{"compound": "Pd₂IrSc₃", "space_group": "Cmmm", "method": "r²SCAN", "unscreened free-carrier plasma energy ħω_p [eV]": 5.31, "minimum unscreened ħω_p over polarizations [eV]": 5.22, "lowest bulk plasmon energy [eV]": 11.09, "plasmonic quality factor −ε1/ε2 at 633 nm": 0.50, "solar absorptivity of the opaque material [%]": 38, "visible transmittance T_vis at a film thickness of 10 nm [%]": 49}